Computed values

When MoTaTe4 (space group Pmn21) is calculated with r2SCAN+rVV10, the unit-cell volume (Z = 2) is 312.6 Å³.

We ran PBE on L10 GaTi and found that its unit-cell volume is 31.45 Å³ and its number of formula units Z is 1.

We ran RPBE on CSi (space group P-6m2) and found that its unit-cell volume is 18.65 Å³ and its number of atoms in the cell is 2.

We ran AM05 on CaPt2SnZn (space group P4/nmm) and found that its unit-cell volume is 197.4 Å³ and its number of atoms in the cell is 10.